Calculated properties

formula  symmetry  method  C_v (r2SCAN, harmonic, T = 298 K) [J/(mol K)]
Cs2Sb3Te6  C2/m  r²SCAN+rVV10, harmonic, at constant volume  271